First-principles data

| Compound | Symmetry | Functional | Self-consistent anisotropy constant K in r2SCAN [MJ/m³] | Self-consistent anisotropy energy per magnetic atom in r2SCAN [meV] |
|---|---|---|---|---|
| tetragonal CrCuCl4 | P4/mmm | r2SCAN with spin-orbit coupling, self-consistent | -0.11 | -0.134 |
| orthorhombic Bi2Mn3 | Ibam | r2SCAN with spin-orbit coupling, self-consistent | 0.89 | 0.214 |
| trigonal CoHfAs2 | P-3m1 | r2SCAN with spin-orbit coupling, self-consistent | -1.61 | -0.682 |